Calculated properties

1. triclinic Ag2Te2Se3 (#2): r2SCAN+rVV10 absorption cross section per unit volume of a small sphere in water from 400 to 700 nm 10 μm²/μm³, absorption cross section per unit volume of a small sphere in water from 700 to 1350 nm 4.1 μm²/μm³
2. tetragonal V3Mo2Pd (#123): r²SCAN absorption cross section per unit volume of a small sphere in water from 400 to 700 nm 11 μm²/μm³, absorption cross section per unit volume of a small sphere in water from 700 to 1350 nm 2.5 μm²/μm³
3. Y2Rh5InGe2 (P4/mbm): r²SCAN absorption cross section per unit volume of a small sphere in water from 400 to 700 nm 18 μm²/μm³, absorption cross section per unit volume of a small sphere in water from 700 to 1350 nm 4.7 μm²/μm³
4. digenite (Cu9S5): r²SCAN absorption cross section per unit volume of a small sphere in water from 400 to 700 nm 8.2 μm²/μm³, absorption cross section per unit volume of a small sphere in water from 700 to 1350 nm 6.7 μm²/μm³
5. trigonal Zr4CNS2 (#164): r²SCAN absorption cross section per unit volume of a small sphere in water from 400 to 700 nm 23 μm²/μm³, absorption cross section per unit volume of a small sphere in water from 700 to 1350 nm 5.5 μm²/μm³
6. monoclinic BaSbF (#11): r2SCAN+rVV10 absorption cross section per unit volume of a small sphere in water from 400 to 700 nm 24 μm²/μm³, absorption cross section per unit volume of a small sphere in water from 700 to 1350 nm 3.0 μm²/μm³
7. cubic K4IrH6 (#229): r²SCAN absorption cross section per unit volume of a small sphere in water from 400 to 700 nm 4.4 μm²/μm³, absorption cross section per unit volume of a small sphere in water from 700 to 1350 nm 20 μm²/μm³
8. tetragonal Ca2YZn3 (#123): r²SCAN absorption cross section per unit volume of a small sphere in water from 400 to 700 nm 24 μm²/μm³, absorption cross section per unit volume of a small sphere in water from 700 to 1350 nm 8.4 μm²/μm³
9. tetragonal EuRh2P2 (#139): r²SCAN absorption cross section per unit volume of a small sphere in water from 400 to 700 nm 17 μm²/μm³, absorption cross section per unit volume of a small sphere in water from 700 to 1350 nm 5.6 μm²/μm³
10. cubic SrPdAg4 (#216): r²SCAN absorption cross section per unit volume of a small sphere in water from 400 to 700 nm 32 μm²/μm³, absorption cross section per unit volume of a small sphere in water from 700 to 1350 nm 3.4 μm²/μm³
11. tetragonal Mg4Au5Al (#123): r²SCAN absorption cross section per unit volume of a small sphere in water from 400 to 700 nm 7.2 μm²/μm³, absorption cross section per unit volume of a small sphere in water from 700 to 1350 nm 2.2 μm²/μm³
12. tetragonal LaScP (#129): r²SCAN absorption cross section per unit volume of a small sphere in water from 400 to 700 nm 16 μm²/μm³, absorption cross section per unit volume of a small sphere in water from 700 to 1350 nm 7.8 μm²/μm³
13. Ta5Nb5Rh2 (C2/m): r²SCAN absorption cross section per unit volume of a small sphere in water from 400 to 700 nm 13 μm²/μm³, absorption cross section per unit volume of a small sphere in water from 700 to 1350 nm 2.8 μm²/μm³
14. tetragonal La5Si2B8 (#127): r²SCAN absorption cross section per unit volume of a small sphere in water from 400 to 700 nm 17 μm²/μm³, absorption cross section per unit volume of a small sphere in water from 700 to 1350 nm 6.7 μm²/μm³
15. orthorhombic Ba2RhPt (#38): r²SCAN absorption cross section per unit volume of a small sphere in water from 400 to 700 nm 14 μm²/μm³, absorption cross section per unit volume of a small sphere in water from 700 to 1350 nm 5.3 μm²/μm³
16. hexagonal BaHfAu2Ga2 (#187): r²SCAN absorption cross section per unit volume of a small sphere in water from 400 to 700 nm 15 μm²/μm³, absorption cross section per unit volume of a small sphere in water from 700 to 1350 nm 4.2 μm²/μm³
17. MgAg6Ga (P4/mmm): r²SCAN absorption cross section per unit volume of a small sphere in water from 400 to 700 nm 25 μm²/μm³, absorption cross section per unit volume of a small sphere in water from 700 to 1350 nm 1.8 μm²/μm³
18. monoclinic Sr2PtBr (#11): r2SCAN+rVV10 absorption cross section per unit volume of a small sphere in water from 400 to 700 nm 20 μm²/μm³, absorption cross section per unit volume of a small sphere in water from 700 to 1350 nm 11 μm²/μm³
19. La3AgN (Cmcm): r2SCAN+rVV10 absorption cross section per unit volume of a small sphere in water from 400 to 700 nm 29 μm²/μm³, absorption cross section per unit volume of a small sphere in water from 700 to 1350 nm 6.2 μm²/μm³
20. U2PH2S (P-3m1): r²SCAN absorption cross section per unit volume of a small sphere in water from 400 to 700 nm 7.2 μm²/μm³, absorption cross section per unit volume of a small sphere in water from 700 to 1350 nm 7.0 μm²/μm³
21. tetragonal Au2PtIn (#123): r²SCAN absorption cross section per unit volume of a small sphere in water from 400 to 700 nm 18 μm²/μm³, absorption cross section per unit volume of a small sphere in water from 700 to 1350 nm 6.3 μm²/μm³
22. hexagonal CaCdGe (#189): r²SCAN absorption cross section per unit volume of a small sphere in water from 400 to 700 nm 12 μm²/μm³, absorption cross section per unit volume of a small sphere in water from 700 to 1350 nm 1.4 μm²/μm³
23. orthorhombic Sr2Rh5Si4 (#69): r²SCAN absorption cross section per unit volume of a small sphere in water from 400 to 700 nm 23 μm²/μm³, absorption cross section per unit volume of a small sphere in water from 700 to 1350 nm 6.1 μm²/μm³
24. ScMo (Imma): r²SCAN absorption cross section per unit volume of a small sphere in water from 400 to 700 nm 11 μm²/μm³, absorption cross section per unit volume of a small sphere in water from 700 to 1350 nm 4.5 μm²/μm³
25. SrPt4Ga6 (P-6m2): r²SCAN absorption cross section per unit volume of a small sphere in water from 400 to 700 nm 23 μm²/μm³, absorption cross section per unit volume of a small sphere in water from 700 to 1350 nm 3.3 μm²/μm³
26. rhombohedral AuSn2P (#160): r²SCAN absorption cross section per unit volume of a small sphere in water from 400 to 700 nm 11 μm²/μm³, absorption cross section per unit volume of a small sphere in water from 700 to 1350 nm 2.7 μm²/μm³
27. orthorhombic Sc5Ir6Al (#71): r²SCAN absorption cross section per unit volume of a small sphere in water from 400 to 700 nm 21 μm²/μm³, absorption cross section per unit volume of a small sphere in water from 700 to 1350 nm 3.9 μm²/μm³
28. orthorhombic TmNiGa (#62): r²SCAN absorption cross section per unit volume of a small sphere in water from 400 to 700 nm 19 μm²/μm³, absorption cross section per unit volume of a small sphere in water from 700 to 1350 nm 5.8 μm²/μm³
29. orthorhombic YCuGa (#62): r²SCAN absorption cross section per unit volume of a small sphere in water from 400 to 700 nm 23 μm²/μm³, absorption cross section per unit volume of a small sphere in water from 700 to 1350 nm 6.0 μm²/μm³
30. hexagonal Cr2Co3Ir3 (#187): r²SCAN absorption cross section per unit volume of a small sphere in water from 400 to 700 nm 8.5 μm²/μm³, absorption cross section per unit volume of a small sphere in water from 700 to 1350 nm 2.7 μm²/μm³
31. PtSbS (Pca21): r²SCAN absorption cross section per unit volume of a small sphere in water from 400 to 700 nm 13 μm²/μm³, absorption cross section per unit volume of a small sphere in water from 700 to 1350 nm 5.4 μm²/μm³
32. Sn3Sb4 (R-3m): r2SCAN+rVV10 absorption cross section per unit volume of a small sphere in water from 400 to 700 nm 5.3 μm²/μm³, absorption cross section per unit volume of a small sphere in water from 700 to 1350 nm 1.2 μm²/μm³